Simulation summary

crystal	symmetry	theory	peak directionally averaged thermoelectric power factor for holes, predicted by a model fit to full matrix elements [μW/(cm K²)]
HgCd$_{2}$S$_{3}$	Cc, #9	a model fitted to full electron-phonon transport (PBEsol, on bands fitted to HSE06's, with spin-orbit coupling)	15
Cs3Ag3As2	R-3m	a model fitted to full electron-phonon transport (PBEsol, on bands fitted to HSE06's, with spin-orbit coupling)	4.1